DFT results

Within PBEsol+DMFT, ordered Ta0.625Nb0.375 in P4/mmm is found to have an electronic specific heat coefficient of 3.681 mJ/(mol K²).